Simulation summary

According to r2SCAN+U, Ba3MnTa2O9 (P-3m1, trigonal) has a ratio of bulk to shear moduli (K/G) of 1.84, a longitudinal speed of sound of 5.76 km s⁻¹, a transverse acoustic velocity of 3.23 km s⁻¹, a mean sound velocity vm of 3.59 km s⁻¹, a Debye temperature θD of 443 K and a κL,min of 1.2 W/m-K. At the r2SCAN+rVV10 level, YGaI (P-3m1, trigonal) shows an atomic volume of 28.6 A^3/atom. According to r2SCAN, Mn3La on amorphous ZrO2 (remark: a learned potential made the glass) has a vacuum WF of the gate electrode with the dielectric removed of 2.722 eV and a W_sep (unrelaxed) of 2.699 J/m². At the r2SCAN+U level, RbFeF4 (P4/mbm, tetragonal) shows a valence-band hole effective mass within the ab plane of 5.2 m_e and a m*h,∥c of 6.5 m_e.